First-principles data

Task: estimate the MACE-MPA-0+D3(BJ) (machine-learned potential) result for WSeTe (space group P-6m2).
Answer: unit cell volume 134.2 Å³, number of formula units Z 2 and volume per atom 22.37 Å³

Q: What does r2SCAN+U give for Cs4MnF6 (space group R-3c)?
A: The unit cell volume (hexagonal axes) is 1507 Å³, the number of formula units Z is 6 and the volume per atom is 22.83 Å³.

Task: estimate the OFR2 result for MgZnSiO4 (space group Cmc21).
Answer: unit cell volume 248.0 Å³, number of atoms in the cell 28 and volume per atom 8.856 Å³

Task: estimate the PET-OMat-S (machine-learned potential) result for AlBN2 (space group Pmc21).
Answer: unit cell volume 65.48 Å³ and number of atoms in the cell 8

Task: estimate the hybrid DFT (HSE06) result for BeHg4Te5 (space group I-4).
Answer: unit cell volume (Z = 2) 643.0 Å³

Task: estimate the DFT (r2SCAN) result for Sc6AgC3 (space group P21/m).
Answer: unit cell volume (20 atoms) 340.0 Å³ and volume per atom 17.00 Å³

Task: estimate the PBEsol+D3 result for InAl5N6 (space group P31m).
Answer: unit cell volume (Z = 1) 133.7 Å³ and volume per atom 11.14 Å³

Q: What does PET-OMat-S (machine-learned potential) give for In5NAs4 (space group R3m)?
A: The unit cell volume (hexagonal axes) is 804.1 Å³ and the number of formula units Z is 3.

Q: What does DFT (LDA) give for FeBe4B (space group R3m)?
A: The unit cell volume (hexagonal axes, 18 atoms) is 127.8 Å³ and the volume per atom is 7.100 Å³.

Q: What does r2SCAN+rVV10 give for Tl3PbZrTe4I (space group C2/c)?
A: The unit cell volume is 1395 Å³ and the number of atoms in the cell is 40.

Q: What does DFT (r2SCAN) give for ZrBeB (space group P63/mmc)?
A: The unit cell volume is 70.38 Å³, the number of formula units Z is 2 and the volume per atom is 11.73 Å³.

Task: estimate the rigid-ion Morse (force field) result for Ba2MgO3 (space group Immm).
Answer: unit cell volume 201.1 Å³ and number of formula units Z 2

Task: estimate the hybrid DFT (HSE06) result for ZnCdSn2P2As2 (space group C2).
Answer: unit cell volume 407.5 Å³ and number of formula units Z 2

Q: What does DFT (r2SCAN) give for BeB2O4 (space group Pna21)?
A: The unit cell volume (Z = 4) is 196.3 Å³.

Task: estimate the HSE06+D3 result for KCu4AsTe (space group R3m).
Answer: unit cell volume (hexagonal axes) 381.4 Å³ and number of atoms in the cell 21

Q: What does r2SCAN+U give for Mg3Ni4MnO8 (space group I4/mmm)?
A: The unit cell volume (32 atoms) is 301.1 Å³.